Simulation summary

At the r2SCAN+U level, Am1 Ce6 O12 in R-3, rhombohedral shows a calculated Eg (with SOC) of 0.00 eV.
According to r2SCAN, MnIr6Ga5 in Immm has a calculated Eg (with SOC) of 0.00 eV.
At the r2SCAN level, Ti1 W3 in Immm, orthorhombic shows a calculated Eg (with SOC) of 0.00 eV.
According to r2SCAN, WMo5Rh6 in Cmmm has a calculated Eg (with SOC) of 0.00 eV.
At the r2SCAN level, LiIrTeO6 in P-31c shows a calculated Eg (with SOC) of 0.00 eV.
According to HSE06, Ga1 S2 Sn1 in I4/mcm, tetragonal has a calculated Eg (with SOC) of 0.00 eV.
According to HSE06, Ba8 Cl4 N1 P3 in R-3m, rhombohedral has a calculated Eg (with SOC) of 1.71 eV.
According to HSE06, C1 La4 Sn2 in I4/mmm, tetragonal has a calculated Eg (with SOC) of 0.00 eV.
At the r2SCAN+U level, EuPuF6 in R-3m shows a calculated Eg (with SOC) of 0.00 eV.
At the r2SCAN+rVV10 level, Cr1 Se6 Ta2 in C2/m, monoclinic shows a calculated Eg (with SOC) of 0.00 eV.
According to r2SCAN, Ga4 La2 Ni1 Sn2 in I4/mmm, tetragonal has a calculated Eg (with SOC) of 0.00 eV.
According to HSE06, Cl2 Hg1 In2 in P21/m, monoclinic has a calculated Eg (with SOC) of 0.00 eV.